Calculated properties

According to DFT-r2SCAN, RbK3Br4 (space group Pm-3m) has a conventional cell volume of 300.9 Å³ and a number of formula units Z of 1.
According to DFT-HSE06, BeNiAlO4 (space group P21/c) has a conventional cell volume (Z = 4) of 233.2 Å³ and a volume per atom of 8.330 Å³.
According to DFT-HSE06, SrGaGeH (space group P3m1) has a conventional cell volume (4 atoms) of 77.00 Å³.
At the DFT-PBEsol level, tetragonal PbHgS<sub>2</sub> (space group I-42d, No. 122) shows a conventional cell volume (16 atoms) of 409.5 Å³ and a volume per atom of 25.60 Å³.
According to DFT-r2SCAN, cubic Fe<sub>5</sub>Co<sub>8</sub>Si<sub>3</sub> (space group Pm-3m, No. 221) has a conventional cell volume (16 atoms) of 177.6 Å³ and a volume per atom of 11.10 Å³.
According to r²SCAN+D3(BJ), P2S3 (space group P-1) has a conventional cell volume of 459.8 Å³ and a number of formula units Z of 4.
At the DFT-r2SCAN level, cubic ScFe<sub>4</sub>Sn (space group F-43m, No. 216) shows a conventional cell volume (Z = 4) of 358.1 Å³.
At the r²SCAN+rVV10 level, orthorhombic CdVO<sub>3</sub> (space group Pnma, No. 62) shows a conventional cell volume of 264.4 Å³ and a number of formula units Z of 4.
According to DFT-PBEsol, tetragonal ScMnGe (space group P4/nmm, No. 129) has a conventional cell volume (Z = 2) of 96.43 Å³.
According to PET-MAD-S 1.6 (machine-learned potential), cubic Mg<sub>3</sub>GaN (space group Pm-3m, No. 221) has a conventional cell volume of 77.34 Å³, a number of formula units Z of 1 and a volume per atom of 15.47 Å³.
According to r²SCAN+rVV10, LaHBr2 (space group P63/mmc) has a conventional cell volume of 203.9 Å³ and a number of formula units Z of 2.
According to DFT-PBEsol, rhombohedral Ti<sub>4</sub>NbCN<sub>4</sub> (space group R3m, No. 160) has a conventional cell volume (hexagonal axes, 30 atoms) of 290.0 Å³.
According to DFT-r2SCAN, tetragonal Ti<sub>4</sub>MoMn<sub>5</sub> (space group P4/mmm, No. 123) has a conventional cell volume of 133.6 Å³ and a number of formula units Z of 1.
According to rev-vdW-DF2, orthorhombic Cr<sub>2</sub>OTeBr<sub>2</sub> (space group Pmm2, No. 25) has a conventional cell volume (Z = 1) of 143.5 Å³ and a volume per atom of 23.92 Å³.
At the PBE+D3 level, hexagonal yttrium monoaluminate (space group P6<sub>3</sub>/mmc, No. 194) shows a conventional cell volume (10 atoms) of 117.9 Å³.
According to DFT-PBE, orthorhombic HfIrSi<sub>2</sub> (space group Pmma, No. 51) has a conventional cell volume of 127.9 Å³ and a number of formula units Z of 2.